DFT results

Formula; Space group; Theory; Result
Sb2OTe2; R-3m; r²SCAN+D4; "unit-cell volume (hexagonal axes) 395.9 Å³; number of formula units Z 3; volume per atom 26.39 Å³"
AlGa2La3Y3Zn3; Imm2; DFT-HSE06; "unit-cell volume 603.9 Å³; number of atoms in the cell 24"
CaMg4Zn2; I4/mmm; DFT-r2SCAN; "unit-cell volume 298.5 Å³; number of formula units Z 2"
AlLa2O6Ru; P4/mmm; DFT-PBEsol; unit-cell volume (10 atoms) 114.2 Å³